C₁₄H₉BrN₄O [#12] was studied in r2SCAN+rVV10, where its unit cell volume equals 1245 Å³ and its number of atoms in the cell equals 116.

Within r2SCAN meta-GGA, Hf₂CuP [#11] is found to have a unit cell volume of 131.3 Å³ and a number of atoms in the cell of 8.

Within r2SCAN meta-GGA, ScNi₃B₂ [#74] is found to have a unit cell volume of 243.6 Å³ and a number of formula units Z of 4.

Fe₈Co₇Pt [#123] was studied in DFT (PBE), where its unit cell volume equals 188.5 Å³ and its number of formula units Z equals 1.

Within MACE-MPA-0+D3(BJ) (machine-learned potential), tetragonal HfO₂ is found to have a unit cell volume (Z = 2) of 66.14 Å³.

Within HSE06 hybrid DFT, Cd₅STe₄ [#82] is found to have a unit cell volume of 662.1 Å³ and a number of formula units Z of 2.

Co₉AuSn₂ [#164] was studied in DFT (PBEsol), where its unit cell volume (Z = 1) equals 149.7 Å³.

Within r2SCAN+rVV10, SnS [Ama2] is found to have a unit cell volume (8 atoms) of 195.3 Å³ and a volume per atom of 24.41 Å³.

Within r2SCAN meta-GGA, Hf2GeTe2 [R-3m] is found to have a unit cell volume (hexagonal axes, Z = 3) of 398.0 Å³.

Ti₆GaSi [#187] was studied in MS2, where its unit cell volume (Z = 1) equals 125.2 Å³.

NaCl-type LiI was studied in r2SCAN meta-GGA, where its unit cell volume (Z = 4) equals 219.2 Å³ and its volume per atom equals 27.41 Å³.

Ir₂O₂F₃ [#15] was studied in r2SCAN meta-GGA, where its unit cell volume equals 317.2 Å³ and its number of atoms in the cell equals 28.

SnCd4Te5 [R3m] was studied in DFT (PBEsol), where its unit cell volume (hexagonal axes) equals 1082 Å³ and its number of atoms in the cell equals 30.

Within DFT (PBE), ScNbO₄ [#65] is found to have a unit cell volume of 144.6 Å³ and a number of formula units Z of 2.

Within r2SCAN meta-GGA, AgIn4AlSe8 [P-42m] is found to have a unit cell volume of 398.5 Å³ and a number of atoms in the cell of 14.

Within DFT (PBEsol), alpha-CaF₂ is found to have a unit cell volume of 159.1 Å³, a number of formula units Z of 4 and a volume per atom of 13.26 Å³.

Within MACE-MPA-0 (machine-learned potential), W4IrRh3Ni16 [P-43m] is found to have a unit cell volume (Z = 1) of 288.4 Å³.

AgRu [#123] was studied in AM05, where its unit cell volume (Z = 1) equals 29.92 Å³ and its volume per atom equals 14.96 Å³.

Within DFT (PBE), RuNiAl₃ [#107] is found to have a unit cell volume (Z = 2) of 133.8 Å³.

Hf3SnS8 [P-3m1] was studied in r2SCAN+rVV10, where its unit cell volume (12 atoms) equals 270.6 Å³.

ordered GeS₀.₂Se₀.₈ [#139] was studied in BEEF-vdW, where its unit cell volume (20 atoms) equals 462.2 Å³.

MgMn₉Co₈Al₁₈ [#12] was studied in r2SCAN meta-GGA, where its unit cell volume equals 919.4 Å³ and its number of formula units Z equals 2.

Within MACE-MPA-0 (machine-learned potential), Li₂CdSnGe₂ [#160] is found to have a unit cell volume (hexagonal axes, Z = 3) of 388.4 Å³.

ordered In₀.₅GaAl₀.₅O₃ [#146] was studied in DFT (PBE), where its unit cell volume (hexagonal axes) equals 311.0 Å³, its number of atoms in the cell equals 30 and its volume per atom equals 10.37 Å³.